Simulation summary

With EAM (force field), we obtain for Au3Ag (No. 25) a cell volume V (4 atoms) of 67.56 Å³.
With r2SCAN meta-GGA, we obtain for Lu4Ru7Ge6 (No. 229) a unit-cell volume of 559.0 Å³ and a number of atoms in the cell of 34.
Calculations on Sr2CdPAs (P21/m) with GGA-PBEsol yield a volume of the unit cell of 275.8 Å³ and a number of formula units Z of 2.
With r2SCAN+U, we obtain for Mn2(SO3)(OH)2 (Pnma) a volume of the conventional unit cell (Z = 4) of 437.6 Å³.